Simulation summary

Al₂FeLi₃O₆ in C2/m, No. 12 by r²SCAN+U => m*h,a 5.0 m_0, hole effective mass along the b axis 5.0 m_0, hole effective mass mh* normal to the (001) plane 48 m_0
Ag₉InZn₂ in P4/mmm, No. 123 by DFT-r2SCAN => cell volume per atom 17 Å^3/atom
bct In (001) on cubic HfB₁₂ (100) by r²SCAN+rVV10 => W_sep 2.09 J m⁻², minimum atom–atom distance between film and substrate 2.35 Å, contact potential difference Φ(In) − Φ(HfB₁₂) -0.774 eV
AsN₂Pa₂ in P3̄m1, No. 164 by DFT-r2SCAN => absolute value of eQV_zz/h at the nitrogen nucleus 0.267 MHz, highest nuclear quadrupole resonance frequency of nitrogen 0.200 MHz
C₁₇H₁₅NO₅ in P1̄, No. 2 by r²SCAN+rVV10 => 2p-projected electron count per N site in the occupied bands 1.8, normalized first moment of the occupied N 2p projected density of states about the VBM -8.66 eV
C₂₈H₃₄N₈O₈S₂ in P1̄, No. 2 by DFT-r2SCAN => r2SCAN-calculated gap in the absence of spin-orbit effects 2.23 eV
VMoRu2 in P4/mmm by DFT-r2SCAN => ⟨V_Bader⟩(V) 8.6 Å^3, ⟨V_Bader⟩(Mo) 14.5 Å^3, ⟨V_Bader⟩(Ru) 16.5 Å^3
fluorite-type PtGa2 in Fm-3m by DFT-r2SCAN => superconducting transition temperature for μ* = 0.10 3.1 K, superconducting transition temperature for μ* = 0.16 1.5 K
CsO₂Sb in C2/c, No. 15 by DFT-HSE06 => clamped-ion dielectric permittivity ε(∞) 3.27, refractive index 1.81, refractive index anisotropy (Δn) 0.222, reflectivity below the band gap 0.083, optical polarizability 9.92 Å³ per formula unit
Fe₂NbTi in P4/mmm, No. 123 by DFT-r2SCAN => Re εr at 633 nm wavelength 3.9, imaginary permittivity ε″ at 633 nm 21
Ce₃K₄S₈Th in R3̄m, No. 166 by r²SCAN+rVV10 => cerium site moment 1.06 Bohr magnetons, thorium site moment 0.04 Bohr magnetons
CoO₁₂S₃Ti in Cc, No. 9 by r²SCAN+U => largest on-site spin moment (sphere-integrated) 2.65 Bohr magnetons, mean spin splitting ⟨ΔEs⟩ of the filled bands (topmost 1 eV) 0.012 eV, mean spin-splitting energy over the first 1 eV of the unoccupied bands 0.001 eV, energy difference E_non-AM − EAM between the most stable non-altermagnetic and altermagnetic orders 0.4 meV per magnetic atom
BaS₂ in C2/c, No. 15, N_S by DFT-HSE06 => donor level (+1/0) above Ev 1.06 eV, donor level (+1/0) below Ec 1.64 eV, acceptor level (0/-1) above Ev 2.09 eV, acceptor level (0/-1) below Ec 0.62 eV
Hf3ZrN2 in P-3m1 by DFT-r2SCAN => Drude plasma energy ħΩ_p 3.20 eV, √⟨v_F²⟩ 2.92 ×10⁵ m/s, ρλ 15.1 ×10⁻¹⁶ Ω m², ħω_p,min 3.18 eV, largest principal plasma frequency 3.24 eV, ρλ product along the best axis 14.2 ×10⁻¹⁶ Ω m²
BaGe₂LaZn₂ in P3̄m1, No. 164, on the lattice of BaLaZn2Si2 by LAK => D(E) averaged from about 0.2 eV below to about 0.2 eV above EF 0.512 states/eV per atom
Br₅CsHg₂ in P2₁/m, No. 11 by r²SCAN+rVV10 => hole effective mass at 12° from the c* axis 4.4 m_0, hole effective mass along the b axis 7.4 m_0, m* of holes at 12° from the a-axis 8.1 m_0
GeLiNbO₅ in Pnma, No. 62, electrons as charge carriers by HSE06 with spin–orbit coupling => absolute Seebeck coefficient S(T = 300 K) at doping level N = 1e+18 cm⁻³ -682 uV/K, absolute Seebeck coefficient S(T = 300 K) at doping level N = 1e+19 cm⁻³ -484 uV/K, absolute Seebeck coefficient S(T = 300 K) at doping level N = 1e+20 cm⁻³ -285 uV/K, absolute Seebeck coefficient S(T = 300 K) at doping level N = 1e+21 cm⁻³ -92 uV/K
F₇PSn in P1, No. 1 by DFT-HSE06 => calculated band gap 6.2 eV
cubic AsGa, Ga_As by DFT-HSE06 (remark: shallow levels aren't counted) => maximum stable charge 1 e, lowest stable net charge -2 e
non-crystalline Ga₁₄Ge₁₈Se₆₈ by r²SCAN+rVV10 (remark: a learned potential made the glass; this method failed its lab check; its conductivities tend to be low) => Allen–Feldman thermal conductivity κAF at 300 K 0.157 W m⁻¹ K⁻¹, thermal diffusivity at 300 K 0.119 mm²/s
AuNi₉Ta₂ in P4/mmm, No. 123 by DFT-r2SCAN => asymmetry parameter of the electric field gradient at Ta 0.00
ordered Cs₀.₅Rb₀.₁₂₅K₀.₃₇₅Br in R3̄m, No. 166 by r²SCAN+rVV10 => ⟨V_Bader⟩(Cs) 40.3 Å^3, ⟨V_Bader⟩(Rb) 29.1 Å^3, ⟨V_Bader⟩(K) 22.9 Å^3, ⟨V_Bader⟩(Br) 48.5 Å^3
GeLi₈O₆ in P6₃cm, No. 185 by DFT-r2SCAN => ∂Eg/∂p 43.0 meV/GPa, calculated band-gap deformation potential dE_g/d ln V -3.50 eV, calculated rate of change of the minimum vertical gap with the natural logarithm of volume -3.50 eV, bulk modulus 81.4 GPa
ordered GeTe₀.₅Se₀.₅ in R3m, No. 160 by r²SCAN+rVV10 => percent a-axis strain at 1% volumetric strain 0.12, per cent change in c-axis length for a unit-cell volume change of 1 per cent 0.77
orthorhombic Ca₂Ge (100) on orthorhombic SrCaSi (100) by r²SCAN+rVV10 => W_sep 1.63 J m⁻², minimum atom–atom distance between film and substrate 3.05 Å, interface dipole barrier 0.446 eV
Sr2RhIrO6 in C2/m by DFT-r2SCAN => 11 component of the elastic stiffness tensor in Voigt notation 218 GPa, 12 component of the elastic stiffness tensor in Voigt notation 92.5 GPa, 13 component of the elastic stiffness tensor in Voigt notation 132 GPa, 22 component of the elastic stiffness tensor in Voigt notation 376 GPa, 23 component of the elastic stiffness tensor in Voigt notation 76.1 GPa, 33 component of the elastic stiffness tensor in Voigt notation 336 GPa
AgMg₅Y in Cmcm, No. 63 by DFT-r2SCAN => imaginary dielectric function ε2 (interband only) at 3 eV 9.0, imaginary dielectric function ε2 (interband only) at 5 eV 2.0
Bi₂I₄O₁₃ in P2₁2₁2₁, No. 19 by r²SCAN0 => calculated band gap 5.7 eV
Ru3IrGa4 in Pmmm by DFT-r2SCAN => Ru 4d projected DOS at the Fermi level (states/eV per Ru atom) 1.43, Ir 5d projected DOS at the Fermi level (states/eV per Ir atom) 0.52, Ga 4s projected DOS at the Fermi level (states/eV per Ga atom) 0.016, Ga 4p projected DOS at the Fermi level (states/eV per Ga atom) 0.11
PuCl4 in P2/c by r²SCAN+rVV10 => hole effective mass at 9° from the c* axis 2.4 m_0, hole effective mass along the b axis 10 m_0, m* of holes at 9° from the a-axis 14 m_0
cubic TiN (100) on scheelite HfGeO₄ (001) by r²SCAN+rVV10 (remark: this method failed a lab check: work of separation) => W_sep 1.23 J m⁻²
C₂CaO₄ in Pmna, No. 53 by DFT-HSE06 => calculated smallest direct gap 5.00 eV, calculated Eg (with SOC) 4.93 eV